crystal & space group & case & functional & result \\
\hline
Ca1 Te2 & I4/mcm, #140 & hole carriers & HSE06 + spin-orbit coupling & absolute Seebeck coefficient S(T = 600 K) at doping level N = 1e+18 cm⁻³ 395 μV/K; absolute Seebeck coefficient S(T = 600 K) at doping level N = 1e+19 cm⁻³ 271 μV/K; absolute Seebeck coefficient S(T = 600 K) at doping level N = 1e+20 cm⁻³ 107 μV/K \\
B6 Fe3 Li2 Ni18(0001) surface & R$\bar{3}$m, #166 & - & learned potential, on a structure that it relaxed and DFT didn't & adsorption energy of OH predicted by a machine-learned interatomic potential on its own optimized structure, with no DFT optimization -0.83 eV \\